Simulation summary

DFT-PBEsol run on NiAs-type CoAs finished: unit cell volume (4 atoms) = 52.81 Å³
MEAM (force field) run on TiAl3-type Pt3V finished: unit cell volume (Z = 2) = 115.9 Å³